Simulation summary

[r²SCAN+rVV10] Ta2NbTe4Se2 [P3m1]: volume of the conventional unit cell = 239.5 Å³, number of formula units Z = 1, volume per atom = 26.61 Å³
[revPBE+D3(BJ)] hexagonal GeC3 [P-6m2, no. 187]: volume of the unit cell (4 atoms) = 49.08 Å³
[PBE] monoclinic ordered Sn0.5Si0.5O2 [P2_1/c, no. 14]: cell volume = 122.2 Å³, number of atoms in the cell = 12, volume per atom = 10.19 Å³
[r²SCAN+rVV10] triclinic AgSbI [P-1, no. 2]: volume of the conventional unit cell = 190.8 Å³, number of formula units Z = 2
[GFN1-xTB (tight binding)] In2Ga2As3P [P3m1]: conventional cell volume = 198.3 Å³, number of formula units Z = 1
[r2SCAN] cubic Ba2RuCdO6 [Fm-3m, no. 225]: conventional cell volume (40 atoms) = 572.9 Å³
[PBEsol] La2PdZnAs2O2 [P-4m2]: unit cell volume = 144.7 Å³, number of atoms in the cell = 8
[HSE06+D3] C2SbO3 [C2/m]: unit cell volume = 328.7 Å³, number of formula units Z = 4
[LDA] trigonal CaZnSbH [P3m1, no. 156]: volume of the conventional unit cell = 73.26 Å³, number of atoms in the cell = 4, volume per atom = 18.32 Å³
[r²SCAN+D3(BJ)] Sn3PtS4Se2Te2 [P1]: unit-cell volume = 299.7 Å³, number of atoms in the cell = 12
[MACE-MPA-0 (machine-learned potential)] hexagonal RuSnPb7 [P-6, no. 174]: unit cell volume (9 atoms) = 257.6 Å³
[CHGNet 0.3.0 (machine-learned potential)] orthorhombic UAs2 [Pnma, no. 62]: unit-cell volume = 257.4 Å³, number of atoms in the cell = 12
[PBE] tetragonal ordered InP0.5As0.5 [I-42d, no. 122]: cell volume V (16 atoms) = 447.9 Å³
[SCAN+rVV10] trigonal NiCuSb2 [P-3m1, no. 164]: unit cell volume = 71.06 Å³, number of formula units Z = 1
[PBEsol] cubic Ti3SnC [Pm-3m, no. 221]: conventional cell volume = 73.96 Å³, number of formula units Z = 1
[PET-MAD-S 1.6 (machine-learned potential)] Cs2CuCl [Cmcm]: conventional cell volume (Z = 4) = 678.0 Å³